We ran r2SCAN on LiB6C in Amm2 and found that its strongest infrared line is 291 cm-1, its strongest infrared line's intensity is 223 km/mol, its total infrared intensity is 872 km/mol and its highest polar longitudinal frequency is 1501 cm-1.
When beta-La2WO6 is calculated with r2SCAN, the strongest infrared line is 266 cm-1, the strongest infrared line's intensity is 767 km/mol, the total infrared intensity is 10771 km/mol and the highest polar longitudinal frequency is 884 cm-1.
When Ba2YWO6 in C2/m is calculated with r²SCAN+U and HSE06, the strongest infrared line is 575 cm-1, the strongest infrared line's intensity is 1875 km/mol, the total infrared intensity is 11474 km/mol and the highest polar longitudinal frequency is 748 cm-1.
When calcite-type cadmium carbonate is calculated with r2SCAN, the strongest infrared line is 1398 cm-1, the strongest infrared line's intensity is 3283 km/mol, the total infrared intensity is 3908 km/mol and the highest polar longitudinal frequency is 1546 cm-1.
We ran r²SCAN+rVV10 and r²SCAN on WTeSe in P-6m2, no. 187 and found that its strongest infrared line is 202 cm-1, its strongest infrared line's intensity is 63.4 km/mol, its total infrared intensity is 82.3 km/mol and its highest polar longitudinal frequency is 297 cm-1.
We ran r²SCAN+rVV10 and r²SCAN on KTcCl3 in C2/c, no. 15 and found that its strongest infrared line is 310 cm-1, its strongest infrared line's intensity is 133 km/mol, its total infrared intensity is 435 km/mol and its highest polar longitudinal frequency is 401 cm-1.
When RbErO2 in R-3m, no. 166 is calculated with r2SCAN, the strongest infrared line is 240 cm-1, the strongest infrared line's intensity is 1862 km/mol, the total infrared intensity is 2473 km/mol and the highest polar longitudinal frequency is 507 cm-1.
When ZnMn(SeO4)2 in I-4m2 is calculated with r²SCAN+U and HSE06, the strongest infrared line is 816 cm-1, the strongest infrared line's intensity is 2469 km/mol, the total infrared intensity is 5834 km/mol and the highest polar longitudinal frequency is 942 cm-1.
We ran r²SCAN and HSE06 on CaAgF6 in P-1, no. 2 and found that its strongest infrared line is 361 cm-1, its strongest infrared line's intensity is 576 km/mol, its total infrared intensity is 2269 km/mol and its highest polar longitudinal frequency is 648 cm-1.
We ran r2SCAN on HP2-silicon disulfide and found that its strongest infrared line is 462 cm-1, its strongest infrared line's intensity is 338 km/mol, its total infrared intensity is 1219 km/mol and its highest polar longitudinal frequency is 626 cm-1.
We ran r²SCAN+U and HSE06 on AgW(PO4)2 in C2/m, no. 12 and found that its strongest infrared line is 881 cm-1, its strongest infrared line's intensity is 4171 km/mol, its total infrared intensity is 13410 km/mol and its highest polar longitudinal frequency is 1283 cm-1.
We ran r²SCAN+U and HSE06 on LaMnSbO6 in P312 and found that its strongest infrared line is 466 cm-1, its strongest infrared line's intensity is 3144 km/mol, its total infrared intensity is 7823 km/mol and its highest polar longitudinal frequency is 719 cm-1.
When SrCa5O6 in C2/m is calculated with r2SCAN, the strongest infrared line is 242 cm-1, the strongest infrared line's intensity is 1643 km/mol, the total infrared intensity is 8204 km/mol and the highest polar longitudinal frequency is 552 cm-1.
When Ag3CuF6 in P21/c, no. 14 is calculated with r²SCAN and HSE06, the strongest infrared line is 438 cm-1, the strongest infrared line's intensity is 403 km/mol, the total infrared intensity is 1850 km/mol and the highest polar longitudinal frequency is 484 cm-1.
We ran r²SCAN+rVV10 and r²SCAN on MgCdSe2 in Cm, no. 8 and found that its strongest infrared line is 286 cm-1, its strongest infrared line's intensity is 195 km/mol, its total infrared intensity is 877 km/mol and its highest polar longitudinal frequency is 322 cm-1.
When manganese dibromide (MnBr2) in P-3m1, no. 164 is calculated with r²SCAN+U+rVV10 and HSE06, the strongest infrared line is 143 cm-1, the strongest infrared line's intensity is 325 km/mol, the total infrared intensity is 379 km/mol and the highest polar longitudinal frequency is 238 cm-1.
When Mg2GaVO6 in R3, no. 146 is calculated with r2SCAN, the strongest infrared line is 483 cm-1, the strongest infrared line's intensity is 2016 km/mol, the total infrared intensity is 9816 km/mol and the highest polar longitudinal frequency is 825 cm-1.
We ran r²SCAN and HSE06 on AgRuF5 in C2/c, no. 15 and found that its strongest infrared line is 598 cm-1, its strongest infrared line's intensity is 610 km/mol, its total infrared intensity is 1907 km/mol and its highest polar longitudinal frequency is 676 cm-1.
When CsCuC2 in P42/mmc, no. 131 is calculated with r2SCAN, the strongest infrared line is 296 cm-1, the strongest infrared line's intensity is 80.2 km/mol, the total infrared intensity is 227 km/mol and the highest polar longitudinal frequency is 663 cm-1.
We ran r²SCAN+U and HSE06 on MnIn(BO3)2 in P-1, no. 2 and found that its strongest infrared line is 1186 cm-1, its strongest infrared line's intensity is 3060 km/mol, its total infrared intensity is 9078 km/mol and its highest polar longitudinal frequency is 1419 cm-1.
We ran r2SCAN on CsHS2O7 in P-1, no. 2 and found that its strongest infrared line is 2797 cm-1, its strongest infrared line's intensity is 3366 km/mol, its total infrared intensity is 8470 km/mol and its highest polar longitudinal frequency is 2875 cm-1.
We ran r2SCAN on silver gallium oxide (AgGaO2) in I-42d, no. 122 and found that its strongest infrared line is 458 cm-1, its strongest infrared line's intensity is 751 km/mol, its total infrared intensity is 2087 km/mol and its highest polar longitudinal frequency is 730 cm-1.
When silicon dioxide (SiO2) in C2221, no. 20 is calculated with r2SCAN, the strongest infrared line is 1083 cm-1, the strongest infrared line's intensity is 613 km/mol, the total infrared intensity is 2495 km/mol and the highest polar longitudinal frequency is 1283 cm-1.
We ran r2SCAN on MgZn2(AsO4)2 in P21/c, no. 14 and found that its strongest infrared line is 845 cm-1, its strongest infrared line's intensity is 1199 km/mol, its total infrared intensity is 6642 km/mol and its highest polar longitudinal frequency is 932 cm-1.
When BN (cubic, F-43m) is measured, the zone-centre LO phonon is 1304 cm⁻¹ (polycrystal, 300 K, Raman). We ran r²SCAN+rVV10 and r²SCAN on h-BN in P63/mmc and found that its strongest infrared line is 1374 cm-1, its strongest infrared line's intensity is 2375 km/mol, its total infrared intensity is 2457 km/mol and its highest polar longitudinal frequency is 1620 cm-1.
We ran PBEsol+U on manganese phosphorus trisulfide (MnPS3) in C2/m, no. 12 and found that its strongest infrared line is 558 cm-1, its strongest infrared line's intensity is 477 km/mol, its total infrared intensity is 1569 km/mol and its highest polar longitudinal frequency is 589 cm-1.
We ran r2SCAN on Al5C3N in P63/mmc and found that its strongest infrared line is 759 cm-1, its strongest infrared line's intensity is 3548 km/mol, its total infrared intensity is 13581 km/mol and its highest polar longitudinal frequency is 893 cm-1.
We ran r²SCAN and HSE06 on Ba2Ag(PO4)2 in C2/m, no. 12 and found that its strongest infrared line is 913 cm-1, its strongest infrared line's intensity is 3027 km/mol, its total infrared intensity is 8384 km/mol and its highest polar longitudinal frequency is 1133 cm-1.
We ran r²SCAN+U and HSE06 on CuMgCoF6 in C2/c, no. 15 and found that its strongest infrared line is 396 cm-1, its strongest infrared line's intensity is 523 km/mol, its total infrared intensity is 2192 km/mol and its highest polar longitudinal frequency is 594 cm-1.
When BaAgInTe3 in P21/m, no. 11 is calculated with r²SCAN+rVV10 and r²SCAN, the strongest infrared line is 129 cm-1, the strongest infrared line's intensity is 192 km/mol, the total infrared intensity is 805 km/mol and the highest polar longitudinal frequency is 187 cm-1.
We ran r2SCAN on tetragonal lanthanum vanadate and found that its strongest infrared line is 773 cm-1, its strongest infrared line's intensity is 2849 km/mol, its total infrared intensity is 6019 km/mol and its highest polar longitudinal frequency is 942 cm-1.
When Li2SnTeO6 in Pnn2, no. 34 is calculated with r2SCAN, the strongest infrared line is 250 cm-1, the strongest infrared line's intensity is 709 km/mol, the total infrared intensity is 6496 km/mol and the highest polar longitudinal frequency is 785 cm-1.